First-principles data

r²SCAN predicts that rhombohedral Ca₃Pd₈Zn (R3m) has a width of hyperbolic range of 0.00 eV and a mean interband ε2 from 800 to 2500 nm of 45.